First-principles data

At the r²SCAN+SOC level, KAlSeTe [I212121, No. 24] shows a V/N of 33 Å^3/atom.
At the DFT-r2SCAN level, ScPdGa [Pnma] shows an absorptive part of the interband relative permittivity at 0.5 eV of 75, an absorptive part of the interband relative permittivity at 0.75 eV of 36, an absorptive part of the interband relative permittivity at 1 eV of 18, an absorptive part of the interband relative permittivity at 1.25 eV of 17, an absorptive part of the interband relative permittivity at 1.5 eV of 16 and an absorptive part of the interband relative permittivity at 2 eV of 13.
According to DFT-r2SCAN, beta-CdP2 [P43212] (remark: signs depend on the cell's orientation) has a Pockels coefficient r41 of 0.09 pm/V.
At the DFT-HSE06 level, the (10-10) surface of hexagonal Ni3Sn (4.5 Å thick) (remark: doubtful: it includes the strain energy of another functional's geometry) shows a surface energy per unit area of 1.5 J/m^2.